Computed values

With r2SCAN meta-GGA, we obtain for Ca6Se5 (C2/m) a highest Γ-point phonon frequency of the simulation cell of 246.5 cm^-1. Calculations on Pd3NiZn2 (P4/mmm) with SevenNet-l3i5 (machine-learned potential) yield a highest Γ-point phonon frequency of the simulation cell of 196.9 cm^-1. Calculations on In4Sn3GeBi4 (Cm) with GGA-PBEsol (remark: doubtful: the cells may differ in a second way, such as a distortion that only some of them made, so their differences needn't come from the stated change) yield a highest Γ-point phonon frequency of the simulation cell of 108.6 cm^-1 and an energy of mixing ΔE_mix (reference states: InSnBi and InGeBi, both in space group I4mm) of 4.311 meV atom⁻¹. Calculations on MgZnGeO4 (Imma) with r2SCAN meta-GGA yield a highest Γ-point phonon frequency of the simulation cell of 763.7 cm^-1 and an energy of mixing ΔE_mix (reference states: Mg2GeO4 and Zn2GeO4, both in space group Fd-3m) of -3.430 meV atom⁻¹. With PET-OMAD-S+D3(BJ) (machine-learned potential), we obtain for Cu3AgCd2Si2S4Te4 (C2) a highest Γ-point phonon frequency of the simulation cell of 464.1 cm^-1 and an energy of mixing ΔE_mix (reference states: Cu2CdSiS2Te2 and Ag2CdSiS2Te2, both in space group Fmm2) of 2.712 meV atom⁻¹. With HSE06 hybrid DFT, we obtain for Rb3ClBr2 (Immm) a highest Γ-point phonon frequency of the simulation cell of 116.9 cm^-1. With MACE-MPA-0 (machine-learned potential), we obtain for LaBiAl2O6 (I4mm) a highest Γ-point phonon frequency of the simulation cell of 739.3 cm^-1. With r2SCAN meta-GGA, we obtain for KRb3BeP2 (R3m) a highest Γ-point phonon frequency of the simulation cell of 864.1 cm^-1 and an energy of mixing ΔE_mix (reference states: Rb4BeP2 and K4BeP2, both in space group R-3m) of 6.389 meV atom⁻¹. Calculations on ScGaCu2O4 (P-3m1) (1 + 1 superlattice) with r2SCAN meta-GGA yield a highest Γ-point phonon frequency of the simulation cell of 755.9 cm^-1. With r2SCAN meta-GGA, we obtain for Sr2PdPtH8 (C2/m) a highest Γ-point phonon frequency of the simulation cell of 2145 cm^-1. Calculations on GeSi3 (C2/m) with MACE-MPA-0 (machine-learned potential) yield a highest Γ-point phonon frequency of the simulation cell of 412.2 cm^-1. Calculations on BaCaSnF8 (Cm) with r2SCAN meta-GGA yield a highest Γ-point phonon frequency of the simulation cell of 604.1 cm^-1 and an energy of mixing ΔE_mix (reference states: Ca2SnF8 and Ba2SnF8, both in space group C2/m) of 20.47 meV atom⁻¹. Calculations on ZrCu4Ga (F-43m) with GGA-PBEsol yield a highest Γ-point phonon frequency of the simulation cell of 343.8 cm^-1 and a Poisson's ratio (Hill) of 0.427. With HSE06 hybrid DFT, we obtain for Be2Cd2ZnHgS6 (Cm) a highest Γ-point phonon frequency of the simulation cell of 611.9 cm^-1 and an energy of mixing ΔE_mix (reference states: BeCdHgS3 and BeCdZnS3, both in space group P3m1) of 0.064 meV atom⁻¹. With r²SCAN+D4, we obtain for Cs2Rb2AuBr3 (Cmmm) a highest Γ-point phonon frequency of the simulation cell of 92.99 cm^-1 and an energy of mixing ΔE_mix (reference states: Cs4AuBr3 and Rb4AuBr3, both in space group Cmmm) of 9.579 meV atom⁻¹. With r2SCAN meta-GGA, we obtain for La2NbVO8 (I-4m2) a highest Γ-point phonon frequency of the simulation cell of 883.8 cm^-1 and an energy of mixing ΔE_mix (reference states: LaVO4 and LaNbO4, both in space group I41/amd) of 1.674 meV atom⁻¹.